compound	symmetry	method	result
LaAuSe	P4/nmm	r2SCAN+rVV10	field gradient Vzz (Se) -2.64 ×10²¹ V/m²; field gradient's asymmetry (Se) 0.00
Na3ScTi2Se6	C2/m	HSE06	sizes of the largest moments within atomic spheres (Ti) 0.86 μB